Simulation summary

Q: What does r2SCAN give for Y<sub>2</sub>Co<sub>2</sub>In [Immm, #71]?
A: The cell volume (10 atoms) is 206.2 Å³.

Q: What does r2SCAN+rVV10 give for Ca<sub>5</sub>As<sub>3</sub>H [P6<sub>3</sub>/mcm, #193]?
A: The volume of the unit cell (18 atoms) is 405.4 Å³.

Q: What does PBE give for EuCdGeS4 [Ama2]?
A: The volume of the unit cell is 683.8 Å³ and the number of formula units Z is 4.

Q: What does MACE-MPA-0 (machine-learned potential) give for YBi<sub>2</sub>Cu<sub>3</sub>O<sub>6</sub> [C2/m, #12]?
A: The conventional cell volume is 403.7 Å³ and the number of atoms in the cell is 24.

Q: What does r2SCAN give for Cu<sub>6</sub>MgGe [P4/mmm, #123]?
A: The conventional cell volume (Z = 1) is 101.0 Å³ and the volume per atom is 12.62 Å³.

Task: estimate the LDA result for SrMgInAl2 [Imm2].
Answer: unit cell volume 235.2 Å³, number of atoms in the cell 10 and volume per atom 23.52 Å³

Task: estimate the PBEsol result for CaV2Ga4 [I4/mmm].
Answer: cell volume (14 atoms) 222.7 Å³ and volume per atom 15.91 Å³

Q: What does r2SCAN+D3(BJ)-ATM give for ordered Mg<sub>0.4</sub>Cd<sub>0.6</sub>S [Imm2, #44]?
A: The unit cell volume (20 atoms) is 479.3 Å³.